Computed values

| Compound | Symmetry | Method | Result |
|---|---|---|---|
| YLa₃ | P-6m2, #187 | r2SCAN | unit-cell volume 147.0 Å³; number of atoms in the cell 4 |
| Rb₄Nb₄SbO₂₄B₇ | P1, #1 | r2SCAN | unit-cell volume 573.6 Å³; number of formula units Z 1 |
| AgYOSe | P4/nmm, #129 | PBEsol | unit-cell volume (Z = 2) 140.9 Å³; volume per atom 17.61 Å³ |
| BaBi | P-6m2 | r2SCAN | unit-cell volume (4 atoms) 183.8 Å³; volume per atom 45.95 Å³ |
| TaMo₃S₆Se₂ | P3m1, #156 | PBE+D3(BJ) | unit-cell volume 218.8 Å³; number of formula units Z 1 |
| Y₂GeBr₂ | C2/m, #12 | r2SCAN+D3(BJ) | unit-cell volume (Z = 2) 288.3 Å³ |
| Os₅Zr₄Sc | C2/m, #12 | r2SCAN | unit-cell volume (Z = 2) 346.2 Å³; volume per atom 17.31 Å³ |
| NaBF4 | P-4 | r2SCAN | unit-cell volume 143.4 Å³; number of formula units Z 2 |
| CuPt-type GaInAs₂ | - | PET-MAD-S 1.6+D3(BJ) (machine-learned potential) | unit-cell volume (hexagonal axes) 303.0 Å³; number of formula units Z 3 |
| BiNaTe₂ | I4₁/amd, #141 | PBEsol | unit-cell volume (Z = 4) 505.1 Å³ |
| NiMnO₃H | Cmc2₁, #36 | r2SCAN | unit-cell volume (Z = 4) 218.6 Å³ |
| Ce2Rh6P | Fm-3m | r2SCAN | unit-cell volume (36 atoms) 594.4 Å³ |
| Mo₅HfGe₂ | P-4m2, #115 | r2SCAN+SOC | unit-cell volume (Z = 1) 125.0 Å³; volume per atom 15.62 Å³ |
| Cr2AsPS8 | Cm | LDA | unit-cell volume (24 atoms) 455.8 Å³ |
| LiIO₂F₂ | Imma, #74 | r2SCAN+rVV10 | unit-cell volume (Z = 4) 305.3 Å³ |
| ZnBa₂Ge₂S₇ | P-42₁m, #113 | r2SCAN | unit-cell volume 654.7 Å³; number of formula units Z 2 |